Computed values

- BaRhIn3 (#65): DFT (r2SCAN) colour CIELAB (L*) 75, colour CIELAB (a*) 3, colour CIELAB (b*) 2, colour CIELAB (C*) 3
- K2NaPaSe4 (P2/m): hybrid DFT (HSE06) theoretical least direct gap 2.49 eV, theoretical band gap with spin-orbit coupling 2.10 eV, theoretical least direct gap with spin-orbit coupling 2.27 eV
- LaNiPdSb2 (#129): DFT (r2SCAN) formation energy -0.82 eV per atom
- InAl2Sb3 (#9): phonons at Γ and the response to a field (r2SCAN+rVV10) static permittivity, as AMSET was given it 12.9, polar phonon's effective energy 28 meV
- Mo2C (P-3m1), on the lattice of Ta2C: LAK density of states within about 0.2 eV of the Fermi level 0.616 states/eV per atom, mean Fermi velocity 5.320 10⁵ m/s
- Ba3Fe2TiO9 (#164): r2SCAN+U shear modulus 74.1 GPa, Young's modulus 189 GPa, Poisson ratio 0.27, density 6.07 g/cm³, hydrostatic bulk modulus 138 GPa, universal anisotropy index 0.24
- Nb3GaSi (#65): DFT (r2SCAN) field gradient Vzz (Ga) -3.68 ×10²¹ V/m², field gradient's asymmetry (Ga) 0.44, quadrupole coupling size (Ga) 15.2 MHz, highest NQR line (Ga) 7.84 MHz, field gradient Vzz (Si) 1.26 ×10²¹ V/m², field gradient's asymmetry (Si) 0.78
- LuYTl2Te3S (#6), constrained to the LaYTl2Te3S lattice: LMBJ theoretical band gap 1.70 eV
- ZrRu2 (#227): DFT (r2SCAN) reflectance (450 nm) 70 %, reflectance (550 nm) 75 %, reflectance (633 nm) 71 %, reflectance (650 nm) 71 %
- ZrIn2Al (#139): PET-OMat-S (machine-learned potential) lowest optical phonon at the zone centre (negative if imaginary) 91.28 cm⁻¹
- Sr2ScAu4Ga3 (#115): DFT (r2SCAN) (remark: metallic, and in good metals electrons carry most of the heat) bulk over shear modulus 3.02, longitudinal sound speed 3.46 km/s, transverse sound speed 1.66 km/s, mean sound speed 1.87 km/s, Debye temperature 198 K, minimum lattice thermal conductivity 0.48 W/(m K)
- HoP5 (P21/m), electrons: hybrid DFT (HSE06) Seebeck coefficient at 300 K (doping 1e+18 per cm³) -428 μV/K, Seebeck coefficient at 300 K (doping 1e+19 per cm³) -232 μV/K, Seebeck coefficient at 300 K (doping 1e+20 per cm³) -72 μV/K